First-principles data

[r²SCAN] TaW5Mo (Fmm2): longest Ta–X distance (X = first-shell neighbor) = 2.809 Å